crystal & symmetry & case & functional & formation energy [eV] \\
\hline
Al3PSb2 & P3m1 & point defect Vac_{Al}^{×} (site 3 of 6), 36-atom cell, μi = μi(pure element) & PBEsol & 2.3 \\